## Cd1 Se2 Te1 Zn2 (No. 36)
DFT (PBEsol) results
conventional cell volume: 620.3 Å³
number of formula units Z: 4

## Ge2 Sb2 Te5 (No. 8)
PET-OMat-S (machine-learned potential) results
unit cell volume (Z = 2): 581.1 Å³